Calculations on Y2Ba3O6 [I4/mmm, tetragonal] with HSE06 hybrid DFT yield a computed band-gap energy of 3.99 eV. With GGA-PBE, we obtain for ScCuBa2S4 [Fddd, orthorhombic] a formation enthalpy of -1.61 eV atom⁻¹.